Crystal	Space group	Functional	G0W0-BSE energy of the first direct exciton [eV]	Calculated excitonic binding energy entering the optical bandgap [eV]
Ruddlesden-Popper Ba2ZrO4	I4/mmm	G0W0 with the Bethe-Salpeter equation (from r²SCAN)	4.92	0.46
tetragonal lithium pyrosilicate	P-42_1m	G0W0 with the Bethe-Salpeter equation (from r²SCAN)	7.31	1.28
monoclinic LiBeN	P2_1/c	G0W0 with the Bethe-Salpeter equation (from r²SCAN)	4.62	0.38